DFT results

Formula, Symmetry, Theory, Unit cell volume [Å³], Number of atoms in the cell
MgPtIn, F-43m, DFT-LDA, 241.2, 12